Calculated properties

Eu₄As₂O [I4/mmm] by r²SCAN => elastic shear modulus 35.2 GPa, tensile modulus 87 GPa
K₂PtC₂ [P3̄m1] by r²SCAN => crystal density 4.16 g/cm³, energy relative to competing phases -56 meV per atom, energy of cohesion 4.70 eV per atom